Calculated properties

| Compound | Symmetry | Case | Theory | Remark | Surface formation energy [J m⁻²] |
|---|---|---|---|---|---|
| (01-12) CaCu2F9 surface | P321 | outermost layer CuF2, subsurface F | r²SCAN | The electron affinity lies outside the usual range, so it may be wrong | 0.36 |
| (20-1) As4Hf3Ni4 surface | Pm | NSP calculation | r²SCAN | - | 1.53 |
| Na2Zn(OH)4 (sodium tetrahydroxyzincate) | P21/c | (001) slab, outermost layer H (out of OH), subsurface O, H, Na, O (out of OH) and Zn | r²SCAN | - | 0.39 |
| (221) CuLi2Sb surface | F-43m | - | r²SCAN | may be polar | 0.59 |
| (2-1-16) B2MgO6Ti surface | R-3 | - | r²SCAN+U | - | 1.07 |
| Fe3AuN | Pm-3m | (210) surface | r²SCAN | - | 1.83 |
| (010) Cs8F48H8Hg7Ru surface | P1 | - | r²SCAN | - | 0.20 |
| Tl2S3 | Cc | (001) surface | r²SCAN+rVV10 | - | 0.33 |
| (110) Sb3Zr4 surface | I-43d | - | r²SCAN | - | 1.29 |
| (112) CoGeHf surface | Pnma | - | r²SCAN | - | 2.05 |
| (100) Ca6F24Pt5Rh surface | P-1 | - | r²SCAN | - | 0.48 |
| (110) AgInS4Zn2 surface | I-42m | - | r²SCAN | - | 0.49 |
| (213) chalcopyrite zinc tin arsenide surface | - | - | r²SCAN+rVV10 | - | 0.92 |
| (210) AlPt2 surface | Pnma | outermost layer PtAl, subsurface Pt | r²SCAN | - | 1.67 |
| Cs3Eu2F9 | P-3m1 | (0001) surface | r²SCAN+rVV10 | - | 0.15 |
| (331) LiScSn surface | F-43m | - | r²SCAN | perhaps lowered by a distortion | 0.73 |
| (010) Ge3Li2Mg surface | Cmcm | - | r²SCAN+rVV10 | - | 0.57 |
| LuNi2B2C (lutetium nickel borocarbide) | I4/mmm | (110) slab, NSP calculation | r²SCAN | - | 2.05 |
| (100) As2BeGe surface | I-42d | - | r²SCAN+rVV10 | - | 1.13 |
| (211) In2P4SnZn surface | I-42m | - | r²SCAN+rVV10 | - | 0.96 |
| PbSn3O5 | P21 | (021) surface | r²SCAN | may be polar | 0.05 |
| (0001) Al2C5Hf7 surface | R-3m | - | r²SCAN | - | 2.10 |
| (001) AuBGe30Ni24Pt7Si surface | P1 | NSP calculation | r²SCAN | - | 1.27 |
| (0001) AuNi3Sb8 surface | R-3 | 7.3 Å slab | GGA-PBEsol | - | 1.18 |